{"formula": "CuIn", "sg": "P6/mmm", "xc": "linear response in PBEsol", "electron-phonon interaction constant λ": 0.33}
{"formula": "Ra2Pt2Ag", "sg": "Immm", "xc": "linear response in PBEsol", "electron-phonon interaction constant λ": 0.33}
{"formula": "CaRhH3", "sg": "Pm-3m", "xc": "linear response in r²SCAN", "electron-phonon interaction constant λ": 0.16}
{"formula": "LiSrCu2P2", "sg": "P-3m1", "xc": "linear response in PBEsol", "electron-phonon interaction constant λ": 0.25}